DFT results

r2SCAN+rVV10 predicts that Zr$_{3}$O in P6$_{3}$22 has a unit cell volume of 142.5 Å³, a number of formula units Z of 2 and a volume per atom of 17.81 Å³.

LDA predicts that Y2NiP in Amm2 has a unit cell volume of 152.5 Å³ and a number of formula units Z of 2.

r2SCAN+rVV10 gives PuLa$_{2}$Cs$_{3}$S$_{6}$ in C2/m a unit cell volume of 758.2 Å³ and a number of formula units Z of 2.

r²SCAN predicts that SnGa$_{3}$Pt$_{2}$Sr$_{2}$ in Cm has a unit cell volume of 359.2 Å³, a number of atoms in the cell of 16 and a volume per atom of 22.45 Å³.

MACE-MPA-0 (machine-learned potential) gives In$_{2}$Lu$_{2}$La$_{2}$O in I4/mmm a unit cell volume of 367.2 Å³ and a number of formula units Z of 2.

r²SCAN gives Ti3MoAl2 in I4/mmm a unit cell volume (24 atoms) of 382.3 Å³.

r²SCAN gives RhPd2Cu in P4/mmm a unit cell volume (4 atoms) of 55.56 Å³.

r²SCAN gives ZrSe in P63/mmc a unit cell volume of 79.91 Å³ and a number of atoms in the cell of 4.